cubic Laves phase LaAl2: theory against experiment

Entropy at 300 K. Measurements give 23.6 cal/(mol K) (standard entropy, 298 K). Calculations give 105.1 J/(K mol LaAl2) with PET-OMAD-S (machine-learned potential) and 97.02 J/(K mol LaAl2) with GGA-PBEsol.

Density. Experiment gives 4.74 g/cm³ (X-ray density). Calculations give 4.76 g/cm³ with BEEF-vdW, 4.74 g/cm³ with GGA-PBE, 4.76 g/cm³ with r²SCAN, 4.8 g/cm³ with r2SCAN+rVV10 and 4.892 g/cm³ with GGA-PBEsol.